Within PBEsol+DMFT, Al1 Co1 Nb1 Ni1 (F-43m) (under biaxial strain of -1.5% in the (001) plane) is found to have a Sommerfeld coefficient γ of 18.556 mJ/(mol K²).

CoNi4 (I4/m) was studied in PBEsol+DMFT, where its Sommerfeld coefficient γ equals 137.85 mJ/(mol K²).

Within r2SCAN, Fe5 Pt6 V1 (Cmmm) is found to have an energy above the hull (EAH) of 0.0 meV/atom, a cohesive energy per atom of 5.59 eV per atom, an electronic density of states at the Fermi level N(EF) of 0.52 per eV per atom, a Sommerfeld constant without mass enhancement of 14.5 mJ/(mol K²), a D_calc of 14.87 g/cm^3 and an E_form (SOC) of -0.404 eV per atom.

Within r2SCAN, Ag5 Cu2 (I4/mmm) is found to have an energy above the hull (EAH) of 45 meV/atom, a cohesive energy per atom of 3.12 eV per atom, an electronic density of states at the Fermi level N(EF) of 0.27 per eV per atom, a Sommerfeld constant without mass enhancement of 4.48 mJ/(mol K²) and a D_calc of 10.12 g/cm^3.

chalcopyrite AgAlSe2 (I-42d) was studied in r2SCAN, where its directionally averaged linear coefficient of thermal expansion (CTE) at 300 K equals 5.760 ppm/K, its heat-capacity-weighted average of the mode Grüneisen parameters at 300 K equals 0.658, its isobaric heat capacity at 300 K equals 92.72 J/(mol K) and its entropy S at T = 298.15 K equals 151.16 J/(mol K).

Within r²SCAN, harmonic, Cu7Be6 (R-3m) is found to have an upper-to-lower edge frequency ratio of the lowest phonon band gap (r2SCAN, 1 if no gap) of 1.19, an E_ZPE (r2SCAN) of 58.4 meV/atom and a vibrational entropy S_vib at 298 K (r2SCAN) of 285 J/(mol K).

NbWC2 (Pmc21) (4 + 4 superlattice) was studied in PBEsol+DMFT, where its Sommerfeld coefficient γ equals 6.016 mJ/(mol K²).

Within r2SCAN, Al3 Mg1 Zn3 (P63/m) is found to have an energy above the hull (EAH) of 108 meV/atom, a cohesive energy per atom of 2.38 eV per atom, an electronic density of states at the Fermi level N(EF) of 0.37 per eV per atom, a Sommerfeld constant without mass enhancement of 6.16 mJ/(mol K²) and a D_calc of 4.43 g/cm^3.

Within r2SCAN, Fe1 In5 Ti1 (P4/mmm) is found to have an energy above the hull (EAH) of 130 meV/atom, a cohesive energy per atom of 3.04 eV per atom, an electronic density of states at the Fermi level N(EF) of 0.49 per eV per atom, a Sommerfeld constant without mass enhancement of 7.98 mJ/(mol K²) and a D_calc of 7.74 g/cm^3.

Within PBEsol+DMFT, Mo1 Se3 Te3 W2 (P3m1) is found to have a Sommerfeld coefficient γ of 6.921 mJ/(mol K²).

Within r2SCAN, Ir1 Mg3 Rh2 Y3 (P-62m) is found to have an energy above the hull (EAH) of 13 meV/atom, a cohesive energy per atom of 4.61 eV per atom, an electronic density of states at the Fermi level N(EF) of 0.49 per eV per atom, a Sommerfeld constant without mass enhancement of 10.44 mJ/(mol K²), a D_calc of 6.62 g/cm^3 and an E_form (SOC) of -0.660 eV per atom.

V3Cr3Ge2 (R32) was studied in r2SCAN, where its energy above the hull (EAH) equals 41 meV/atom, its cohesive energy per atom equals 4.24 eV per atom, its electronic density of states at the Fermi level N(EF) equals 0.44 per eV per atom, its Sommerfeld constant without mass enhancement equals 8.32 mJ/(mol K²) and its D_calc equals 7.51 g/cm^3.